First-principles data

r2SCAN gives V<sub>6</sub>NiAs [Pm-3] a CIE L* of 84, a CIELAB a* of 1, a CIE 1976 b* coordinate of 3 and a C* value in CIELAB color space of 4.
r2SCAN predicts that yttrium(III) oxide [R-3c] has a bulk modulus B<sub>0</sub> of 148 GPa. In experiments on Y2O3 (cubic, Ia-3), the bulk modulus is 150 GPa.